DFT results

| Compound | Symmetry | Method | Cell volume V [Å³] | Number of formula units Z |
|---|---|---|---|---|
| tetragonal KRh2P2 | I4/mmm, No. 139 | r2SCAN+rVV10 | 195.7 | 2 |